Calculations on MgSn₂S₄ in #227 with r2SCAN meta-GGA yield a unit cell volume of 1325 Å³ and a number of atoms in the cell of 56.
Calculations on CoGe₂I₆ in #12 with r2SCAN+rVV10 yield a unit cell volume of 613.9 Å³ and a number of formula units Z of 2.
With r2SCAN+U+rVV10, we obtain for RbMnGeBr₅ in #15 a unit cell volume (32 atoms) of 1073 Å³.
Calculations on CuAu-ordered Ga2AsSb in P-4m2 with DFT (PBEsol) yield a unit cell volume of 102.3 Å³ and a number of formula units Z of 1.
With PBE+D3(BJ), we obtain for TiSeTe in P3m1 a unit cell volume (3 atoms) of 68.56 Å³.
Calculations on MnRhTe in #216 with DFT-LDA yield a unit cell volume (Z = 4) of 217.1 Å³.
Calculations on Sr₂Pb₃GeSb₃As in #8 with MACE-MPA-0 (machine-learned potential) yield a unit cell volume of 661.9 Å³ and a number of atoms in the cell of 20.
With r2SCAN meta-GGA, we obtain for ZrNi₄Pt in #216 a unit cell volume of 305.3 Å³ and a number of atoms in the cell of 24.
Calculations on Pb₄Zr₃O₁₀ in #139 with MACE-MPA-0 (machine-learned potential) yield a unit cell volume of 524.7 Å³ and a number of atoms in the cell of 34.
Calculations on LaOBr in P4/nmm with HSE06+D3 yield a unit cell volume of 122.3 Å³ and a number of atoms in the cell of 6.
With r2SCAN+rVV10, we obtain for Ge2Sb4Se3 in R-3m a unit cell volume (hexagonal axes, Z = 3) of 746.5 Å³.
Calculations on TlCrSnS4 in Pm with r2SCAN+rVV10 yield a unit cell volume (Z = 1) of 169.5 Å³ and a volume per atom of 24.22 Å³.